Computed values

CuGeAsS in R3m / DFT-r2SCAN / formation enthalpy -0.26 eV/atom
In5GaP4As2 in P1 / DFT-PBEsol / formation enthalpy -0.22 eV/atom
monoclinic Cu1 Mn1 O12 V4 in No. 5 / r2SCAN+U / formation enthalpy -2.15 eV/atom
C14H8AgN5 in C2/c / r2SCAN+rVV10 / formation enthalpy 0.16 eV/atom
monoclinic Ba2 Bi1 Nd1 O6 in No. 12 / DFT-r2SCAN / formation enthalpy -2.59 eV/atom
monoclinic Nb4 S6 Se1 Te1 in No. 6 / r2SCAN+D3(BJ) / formation enthalpy -1.13 eV/atom
tetragonal Ag2 Ge3 Hg3 S6 in No. 119 / r2SCAN+rVV10 / formation enthalpy -0.17 eV/atom
monoclinic Ag1 As3 Sn2 in No. 9 / r2SCAN+rVV10 / formation enthalpy -0.03 eV/atom
Ti2Ru2In in P4/mbm / PET-OMat-S (machine-learned potential) / formation enthalpy -0.31 eV/atom
orthorhombic Hf1 N2 Zr2 in No. 71 / r2SCAN+rVV10 / formation enthalpy -1.69 eV/atom
orthorhombic Br3 Fe1 Li1 in No. 40 / r2SCAN+U+rVV10 / formation enthalpy -1.15 eV/atom
hexagonal La5 N1 Sn3 in No. 193 / DFT-r2SCAN / formation enthalpy -1.06 eV/atom
orthorhombic C1 Mo2 N1 Ti2 in No. 44 / DFT-r2SCAN / formation enthalpy -0.66 eV/atom
LiAgAl2S4 in I-4 / r2SCAN+D3(BJ) / formation enthalpy -1.25 eV/atom
HgMgTe2 in P3m1 / PET-OMat-S (machine-learned potential) / formation enthalpy -0.51 eV/atom
trigonal Ag2 Au1 Sn1 in No. 156 / DFT-r2SCAN / formation enthalpy 0.11 eV/atom